We ran HSE06 on Ca₃CoNb₂O₉ (P2₁/c) and found that its theoretical electronic band gap is 3.57 eV.
We ran r²SCAN+U on O₄WZr (I4₁/amd) and found that its theoretical electronic band gap is 2.74 eV.
When CdCu₂S₄Sn (C2) is calculated with GW (G0W0@r²SCAN), the theoretical electronic band gap is 0.40 eV. When CdCu2S4Sn (stannite, I-42m) is measured, the band gap is 1.29 eV (direct).
When CS₁₄ (R3̄m) (at 1.5 GPa) is calculated with DD-r²SCANH, the theoretical electronic band gap is 3.90 eV.
When Al₂MoO₆Sc (P3̄m1) is calculated with r²SCAN+U, the theoretical electronic band gap is 3.78 eV.
We ran HSE12 on Al₃PtRhRu (Amm2) ((001)-plane biaxial strain: -1.5%) and found that its theoretical electronic band gap is 0.00 eV.
When Al₂O₈PTa (Cmmm) (at 6 GPa) is calculated with DD-r²SCANH, the theoretical electronic band gap is 4.08 eV.
When F₈SrY₂ (001) (C2) (t_film = 10.3 Å) is calculated with HSE12, the theoretical electronic band gap is 9.14 eV.